Computed values

| crystal | symmetry | functional | result |
|---|---|---|---|
| Co3Ag2Cu2 | C2/m | PBEsol+DMFT | highest long-lived on-site d-electron moment in the paramagnetic (PM) phase 0.928 Bohr magnetons; largest instantaneous d-shell magnetic moment 1.634 Bohr magnetons; quasiparticle mass enhancement 1/Z 2.534 |
| C6H18Br4N2Po | Cc | r2SCAN+rVV10 | mean atomic volume 12.3 Å^3/atom |